Computed values

formula & space group & functional & spectral reflectance R(λ) at 450 nm [%] & spectral reflectance R(λ) at 550 nm [%] & spectral reflectance R(λ) at 633 nm [%] & spectral reflectance R(λ) at 650 nm [%] \\
\hline
monoclinic Ca$_{2}$Ir$_{2}$Zn$_{3}$ & #12 & r²SCAN & 48 & 56 & 58 & 58 \\
YPd2Zn & Pmmn & r²SCAN & 45 & 46 & 51 & 55 \\
tetragonal Sc$_{3}$ZrGa$_{12}$ & #123 & r²SCAN & 68 & 65 & 64 & 64 \\
monoclinic Ag$_{3}$Au$_{8}$Al$_{2}$ & #10 & r²SCAN & 69 & 78 & 80 & 81 \\
tetragonal Y$_{5}$InSn$_{2}$ & #140 & r²SCAN & 37 & 42 & 47 & 49 \\
monoclinic MgGaAlGe & #6 & r²SCAN & 78 & 76 & 74 & 73 \\
rhombohedral Zr$_{6}$NS & #155 & r²SCAN & 50 & 51 & 51 & 52 \\
rhombohedral SrLa$_{2}$Co & #166 & r²SCAN & 53 & 52 & 57 & 58 \\
tetragonal Ni$_{4}$CBi$_{2}$ & #139 & r²SCAN & 59 & 58 & 58 & 58 \\
tetragonal Hf$_{3}$Fe$_{2}$In & #123 & r²SCAN & 52 & 50 & 50 & 50 \\
orthorhombic Ca$_{2}$LaZn$_{2}$ & #63 & r²SCAN & 51 & 63 & 63 & 63 \\
cubic NaIn & #227 & r²SCAN & 69 & 75 & 66 & 63 \\
tetragonal La$_{2}$NiIrB$_{2}$N$_{2}$ & #115 & r²SCAN & 37 & 42 & 38 & 38 \\
Ho2Zn17 & R-3m & r²SCAN & 66 & 58 & 59 & 60 \\
orthorhombic Sr$_{2}$PdZn$_{5}$ & #63 & r²SCAN & 66 & 69 & 70 & 70 \\
orthorhombic CuAgIn$_{2}$ & #44 & r²SCAN & 76 & 72 & 71 & 71 \\
orthorhombic LiSmGe$_{2}$ & #62 & r²SCAN & 46 & 46 & 45 & 44 \\
orthorhombic LaYAuSi$_{3}$ & #69 & r²SCAN & 45 & 48 & 53 & 53 \\
orthorhombic Ca$_{3}$Ir$_{2}$Cu$_{2}$Si$_{4}$ & #71 & r²SCAN & 44 & 52 & 54 & 54 \\
monoclinic Ag$_{5}$In$_{2}$Ga$_{2}$ & #12 & r²SCAN & 74 & 73 & 72 & 72 \\
orthorhombic ReFeP & #62 & r²SCAN & 53 & 58 & 61 & 61 \\
Fe5Si & P4/mmm & r²SCAN & 52 & 54 & 58 & 59 \\
Sc3CoAl3Ge2 & P-62m & r²SCAN & 52 & 47 & 50 & 51 \\
Rh2Zn2B & P4/mbm & r²SCAN & 51 & 63 & 59 & 58 \\